Computed values

## AuMoZr2 in Fm-3m, +2% isotropic strain within the (001) plane
HISS results
lowest optical phonon frequency at Γ (imaginary shown as negative): 123.8 cm^-1